Formula  Symmetry  System  Theory  Remark  Result
Li2AgGe  R-3m, No. 166  holes  HSE06 + spin-orbit coupling  -  S at carrier concentration 1e+18 cm⁻³ and T = 900 K 9 μV/K; S at carrier concentration 1e+19 cm⁻³ and T = 900 K 9 μV/K; S at carrier concentration 1e+20 cm⁻³ and T = 900 K 9 μV/K; S at carrier concentration 1e+21 cm⁻³ and T = 900 K 8 μV/K
SrCuNb2O6F  I-4m2, No. 119  holes  HSE06 + spin-orbit coupling  The holes are so heavy that they may hop rather than move in bands, which the calculation assumes  S at carrier concentration 1e+19 cm⁻³ and T = 900 K 599 μV/K; S at carrier concentration 1e+20 cm⁻³ and T = 900 K 416 μV/K; S at carrier concentration 1e+21 cm⁻³ and T = 900 K 218 μV/K
CsPO3  Pnma, No. 62  electron carriers  r2SCAN + spin-orbit coupling  -  S at carrier concentration 1e+18 cm⁻³ and T = 900 K -543 μV/K; S at carrier concentration 1e+19 cm⁻³ and T = 900 K -346 μV/K; S at carrier concentration 1e+20 cm⁻³ and T = 900 K -163 μV/K
Ca7NbSi2N9  P2_1/m, No. 11  holes  HSE06 + spin-orbit coupling  -  S at carrier concentration 1e+18 cm⁻³ and T = 900 K 744 μV/K; S at carrier concentration 1e+19 cm⁻³ and T = 900 K 545 μV/K; S at carrier concentration 1e+20 cm⁻³ and T = 900 K 348 μV/K; S at carrier concentration 1e+21 cm⁻³ and T = 900 K 156 μV/K
CaHgO2  R-3m, No. 166  electron carriers  r2SCAN + spin-orbit coupling  -  S at carrier concentration 1e+18 cm⁻³ and T = 900 K -757 μV/K; S at carrier concentration 1e+19 cm⁻³ and T = 900 K -559 μV/K; S at carrier concentration 1e+20 cm⁻³ and T = 900 K -361 μV/K; S at carrier concentration 1e+21 cm⁻³ and T = 900 K -173 μV/K
LiNO3·3H2O  Cmcm, No. 63  electron carriers  HSE06 + spin-orbit coupling  -  S at carrier concentration 1e+18 cm⁻³ and T = 900 K -756 μV/K; S at carrier concentration 1e+19 cm⁻³ and T = 900 K -558 μV/K; S at carrier concentration 1e+20 cm⁻³ and T = 900 K -360 μV/K; S at carrier concentration 1e+21 cm⁻³ and T = 900 K -165 μV/K
Sr2B2O5  P21/c  holes  HSE06 + spin-orbit coupling  -  S at carrier concentration 1e+18 cm⁻³ and T = 900 K 782 μV/K; S at carrier concentration 1e+19 cm⁻³ and T = 900 K 584 μV/K; S at carrier concentration 1e+20 cm⁻³ and T = 900 K 385 μV/K; S at carrier concentration 1e+21 cm⁻³ and T = 900 K 186 μV/K
Sr3O(CO4)  I4/mcm  electrons  HSE06 + spin-orbit coupling  -  S at carrier concentration 1e+18 cm⁻³ and T = 900 K -804 μV/K; S at carrier concentration 1e+19 cm⁻³ and T = 900 K -605 μV/K; S at carrier concentration 1e+20 cm⁻³ and T = 900 K -406 μV/K; S at carrier concentration 1e+21 cm⁻³ and T = 900 K -205 μV/K